r²SCANh predicts that La3W2N7 (space group Fmm2, No. 42) has a unit cell volume (48 atoms) of 666.7 Å³.

hybrid DFT (HSE06) predicts that WTa2Ru5 (space group Fmm2, No. 42) has a unit cell volume (Z = 4) of 472.0 Å³.